Ti4Ta2Mo [P-1] by r2SCAN meta-GGA → titanium 3d occupation number per atom 2.9, Ti 3d-band center vs. E_F (occupied states) -1.28 eV, tantalum 5d occupation number per atom 4.1, Ta 5d-band center vs. E_F (occupied states) -1.79 eV, molybdenum 4d occupation number per atom 5.5, Mo 4d-band center vs. E_F (occupied states) -2.01 eV
C12H16GaNO5W [P-1] by r2SCAN+rVV10 → oxygen 2p occupation number per atom 4.4, mean energy of the filled oxygen 2p states measured from the valence band edge -6.15 eV
PrRu2Si2 [I4/mmm] by r2SCAN meta-GGA → praseodymium 5d occupation number per atom 2.1, Pr 5d-band center vs. E_F (occupied states) -2.68 eV, ruthenium 4d occupation number per atom 7.5, Ru 4d-band center vs. E_F (occupied states) -2.46 eV, silicon 3p occupation number per atom 2.7, Si 3p-band center vs. E_F (occupied states) -3.36 eV
Sn2MoO6 [P321] by r2SCAN+U → oxygen 2p occupation number per atom 5.0, mean energy of the filled oxygen 2p states measured from the valence band edge -3.72 eV
Bi2MgInO6 [R3] by r2SCAN meta-GGA → bismuth 6s occupation number per atom 1.6, mean energy of the filled bismuth 6s states measured from the valence band edge -8.56 eV, bismuth 6p occupation number per atom 1.3, mean energy of the filled bismuth 6p states measured from the valence band edge -3.99 eV, indium 5s occupation number per atom 0.5, mean energy of the filled indium 5s states measured from the valence band edge -5.54 eV
Mg7Ag2Zn2 [Imm2] by r2SCAN meta-GGA → silver 4d occupation number per atom 9.9, Ag 4d-band center vs. E_F (occupied states) -5.46 eV, zinc 3d occupation number per atom 10, Zn 3d-band center vs. E_F (occupied states) -7.55 eV
LaRh2IrAl4 [R-3m] by r2SCAN meta-GGA → iridium 5d occupation number per atom 8.2, Ir 5d-band center vs. E_F (occupied states) -3.52 eV, aluminum 3p occupation number per atom 2.0, Al 3p-band center vs. E_F (occupied states) -3.59 eV
LiNpSb2O8 [Cmmm] by r2SCAN+U → neptunium 6d occupation number per atom 1.5, mean energy of the filled neptunium 6d states measured from the valence band edge -3.84 eV, neptunium 5f occupation number per atom 3.6, mean energy of the filled neptunium 5f states measured from the valence band edge -1.26 eV, antimony 5s occupation number per atom 0.7, mean energy of the filled antimony 5s states measured from the valence band edge -8.49 eV
NiSnSe4 [C2/m] by r2SCAN+rVV10 → nickel 3d occupation number per atom 8.6, Ni 3d-band center vs. E_F (occupied states) -3.00 eV, tin 5s occupation number per atom 1.3, Sn 5s-band center vs. E_F (occupied states) -8.32 eV, tin 5p occupation number per atom 2.1, selenium 4p occupation number per atom 4.4
C11H8BrHgI2N3O [C2/m] by r2SCAN+rVV10 → bromine 4p occupation number per atom 5.0, mean energy of the filled bromine 4p states measured from the valence band edge -2.39 eV
Ca6PuO8 [Fm-3m] by r2SCAN+U → plutonium 6d occupation number per atom 1.5, mean energy of the filled plutonium 6d states measured from the valence band edge -3.98 eV, plutonium 5f occupation number per atom 5.0, mean energy of the filled plutonium 5f states measured from the valence band edge -0.90 eV, oxygen 2p occupation number per atom 5.2, mean energy of the filled oxygen 2p states measured from the valence band edge -3.05 eV
La2NiGa12 [P4/nbm] by r2SCAN meta-GGA → lanthanum 5d occupation number per atom 2.2, La 5d-band center vs. E_F (occupied states) -2.77 eV, lanthanum 4f occupation number per atom 0.2, La 4f-band center vs. E_F (occupied states) -1.65 eV, nickel 3d occupation number per atom 8.9, Ni 3d-band center vs. E_F (occupied states) -2.26 eV
Ba2FeInO5 [Imma] by r2SCAN+U → barium 5p occupation number per atom 5.9, mean energy of the filled barium 5p states measured from the valence band edge -11.07 eV, iron 3d occupation number per atom 5.8, mean energy of the filled iron 3d states measured from the valence band edge -5.16 eV, indium 5s occupation number per atom 0.6, mean energy of the filled indium 5s states measured from the valence band edge -5.18 eV
tau-boride Hf3Ni20B6 by r2SCAN meta-GGA → hafnium 5d occupation number per atom 3.1, Hf 5d-band center vs. E_F (occupied states) -3.37 eV, nickel 3d occupation number per atom 8.8, Ni 3d-band center vs. E_F (occupied states) -2.29 eV, boron 2p occupation number per atom 2.8, B 2p-band center vs. E_F (occupied states) -4.71 eV
Hf4FeRu3 [Pmmm] by r2SCAN meta-GGA → hafnium 5d occupation number per atom 2.9, Hf 5d-band center vs. E_F (occupied states) -2.89 eV, iron 3d occupation number per atom 6.9, Fe 3d-band center vs. E_F (occupied states) -1.70 eV, ruthenium 4d occupation number per atom 7.4, Ru 4d-band center vs. E_F (occupied states) -2.88 eV
Rb3Cu8S6 [C2/m] by r2SCAN meta-GGA → rubidium 4p occupation number per atom 6.0, Rb 4p-band center vs. E_F (occupied states) -11.77 eV, copper 3d occupation number per atom 9.7, Cu 3d-band center vs. E_F (occupied states) -2.42 eV, sulfur 3p occupation number per atom 5.1, S 3p-band center vs. E_F (occupied states) -3.85 eV
Sc8PtAu2 [C2/m] by r2SCAN meta-GGA → scandium 3d occupation number per atom 1.9, Sc 3d-band center vs. E_F (occupied states) -1.62 eV, platinum 5d occupation number per atom 8.9, Pt 5d-band center vs. E_F (occupied states) -4.14 eV, gold 5d occupation number per atom 9.5, Au 5d-band center vs. E_F (occupied states) -5.46 eV
Ni6RhGe [C2/m] by r2SCAN meta-GGA → nickel 3d occupation number per atom 8.8, Ni 3d-band center vs. E_F (occupied states) -2.13 eV, rhodium 4d occupation number per atom 8.3, Rh 4d-band center vs. E_F (occupied states) -3.19 eV, germanium 4s occupation number per atom 1.5, Ge 4s-band center vs. E_F (occupied states) -10.12 eV
Sc6Sn2BiTe3 [C2/m] by r2SCAN+rVV10 → scandium 3d occupation number per atom 1.8, Sc 3d-band center vs. E_F (occupied states) -2.42 eV, tin 5s occupation number per atom 1.5, Sn 5s-band center vs. E_F (occupied states) -7.58 eV, tin 5p occupation number per atom 3.4, Sn 5p-band center vs. E_F (occupied states) -1.97 eV
LaCuAl2 [Cmcm] by r2SCAN meta-GGA → lanthanum 5d occupation number per atom 2.3, La 5d-band center vs. E_F (occupied states) -1.83 eV, lanthanum 4f occupation number per atom 0.1, La 4f-band center vs. E_F (occupied states) -1.55 eV, copper 3d occupation number per atom 9.7, Cu 3d-band center vs. E_F (occupied states) -3.40 eV
Sr6PtSb2 [P-62m] by r2SCAN+rVV10 → platinum 5d occupation number per atom 9.5, Pt 5d-band center vs. E_F (occupied states) -2.71 eV, antimony 5s occupation number per atom 1.8, Sb 5s-band center vs. E_F (occupied states) -9.29 eV, antimony 5p occupation number per atom 5.0, Sb 5p-band center vs. E_F (occupied states) -2.48 eV
Y6ScIn5 [Immm] by r2SCAN meta-GGA → indium 5p occupation number per atom 2.3, In 5p-band center vs. E_F (occupied states) -1.92 eV
Y2NiRuAl [Imm2] by r2SCAN meta-GGA → yttrium 4d occupation number per atom 2.0, Y 4d-band center vs. E_F (occupied states) -2.23 eV, nickel 3d occupation number per atom 8.9, Ni 3d-band center vs. E_F (occupied states) -1.93 eV, ruthenium 4d occupation number per atom 7.6, Ru 4d-band center vs. E_F (occupied states) -2.05 eV
Rb3Ag2NpBr9 [P-3m1] by r2SCAN+U → rubidium 4p occupation number per atom 6.0, mean energy of the filled rubidium 4p states measured from the valence band edge -10.75 eV, silver 4d occupation number per atom 9.9, mean energy of the filled silver 4d states measured from the valence band edge -2.59 eV, neptunium 6d occupation number per atom 2.2, neptunium 5f occupation number per atom 3.9
C12H12ClCuN4O4S4 [P-1] by r2SCAN+rVV10 → copper 3d occupation number per atom 9.6, mean energy of the filled copper 3d states measured from the valence band edge -0.69 eV, carbon 2p occupation number per atom 2.7, mean energy of the filled carbon 2p states measured from the valence band edge -5.75 eV, oxygen 2p occupation number per atom 4.7, mean energy of the filled oxygen 2p states measured from the valence band edge -3.74 eV
hcp Lu by r2SCAN meta-GGA → lutetium 5d occupation number per atom 2.1, Lu 5d-band center vs. E_F (occupied states) -1.23 eV, lutetium 4f occupation number per atom 14, Lu 4f-band center vs. E_F (occupied states) -5.04 eV
Ga3Al2P3S3 [Pmm2] by r2SCAN meta-GGA → sulfur 3p occupation number per atom 4.7, mean energy of the filled sulfur 3p states measured from the valence band edge -2.80 eV
Sr2Rh4Sn3Ge [P-4m2] by r2SCAN meta-GGA → rhodium 4d occupation number per atom 8.6, Rh 4d-band center vs. E_F (occupied states) -2.42 eV, tin 5s occupation number per atom 1.4, Sn 5s-band center vs. E_F (occupied states) -7.86 eV, tin 5p occupation number per atom 2.8, Sn 5p-band center vs. E_F (occupied states) -3.06 eV
Cr3Si-type Nb3Rh by r2SCAN meta-GGA → niobium 4d occupation number per atom 4.2, Nb 4d-band center vs. E_F (occupied states) -2.29 eV, rhodium 4d occupation number per atom 8.1, Rh 4d-band center vs. E_F (occupied states) -3.26 eV
NbIr2Te6 [C2/m] by r2SCAN+rVV10 → iridium 5d occupation number per atom 8.1, Ir 5d-band center vs. E_F (occupied states) -3.07 eV, niobium 4d occupation number per atom 4.4, Nb 4d-band center vs. E_F (occupied states) -2.45 eV, tellurium 5s occupation number per atom 1.8, Te 5s-band center vs. E_F (occupied states) -11.85 eV
Cs3Sc2US6 [C2/m] by r2SCAN+rVV10 → sulfur 3p occupation number per atom 4.9, S 3p-band center vs. E_F (occupied states) -3.79 eV
Sr2NiB10 [Pbam] by r2SCAN meta-GGA → nickel 3d occupation number per atom 8.6, Ni 3d-band center vs. E_F (occupied states) -2.76 eV, boron 2p occupation number per atom 2.6, B 2p-band center vs. E_F (occupied states) -4.23 eV